## L21 PrCu₂In
r2SCAN results
modulus of elasticity in shear: 30.7 GPa
E: 82.1 GPa
Poisson's ratio: 0.34
density: 8.17 g/cm^3
modulus of hydrostatic compression: 84.7 GPa
universal anisotropy index A^U: 0.17

## tetragonal Li<sub>2</sub>TlI<sub>2</sub>Cl [I-42m]
HSE06 results
density: 4.450 g/cm^3
mean NN distance: 2.695 angstrom
cell parameter a: 6.011 angstrom
unit-cell edge length c: 20.96 angstrom
average nearest-neighbor distance around I (CN = 2): 2.824 angstrom
average nearest-neighbor distance around Cl (CN = 2): 2.323 angstrom

## hexagonal NbPdS<sub>2</sub> [P6<sub>3</sub>/mmc]
r2SCAN results
formation energy per atom: -0.92 eV/atom

## PdHg(101) [P4/mmm]/GeAsSe(001) [Pnna] contact
r2SCAN+rVV10 with HSE06 band edges results
remark: this method failed a lab check: a barrier's change between two metals on one substrate
electron injection barrier: 0.66 eV
hole injection barrier: 1.62 eV

## monoclinic C<sub>10</sub>H<sub>8</sub>Br<sub>2</sub>Fe [P2<sub>1</sub>]
r2SCAN + SOC results
r²SCAN bandgap including SOC: 3.05 eV

## monoclinic CaBi<sub>2</sub>SO<sub>3</sub> [Cm]
PBEsol results
conduction-band effective mass: 0.44 m₀

## C(111) [Fd-3m]/Si<sub>3</sub>N<sub>4</sub>(0001) [P6<sub>3</sub>/m] interface
r2SCAN+rVV10 with HSE06 band edges results
valence band offset of C with respect to Si<sub>3</sub>N<sub>4</sub>: 1.43 eV
conduction band offset of C with respect to Si<sub>3</sub>N<sub>4</sub>: 0.943 eV
measured: the interface of C with Si3N4: valence band offset 2.7 eV (C's edge is the higher, film, C is epitaxial graphene on 6H-SiC, XPS)

## orthorhombic ScGaTe<sub>3</sub> [Cmc2<sub>1</sub>]
rVV10 results
lowest zone-center optical phonon frequency (negative if imaginary): 33.49 1/cm